DFT results

[r2SCAN] La₄AgIn₃ [P4/mmm]: wavelength (dip in reflectance) = 700 nm, reflectance (dip in reflectance) = 57 %